Simulation summary

fluorite-type radium difluoride was studied in r2SCAN meta-GGA (remark: without LO-TO splitting), where its highest Γ-point phonon frequency equals 228 1/cm.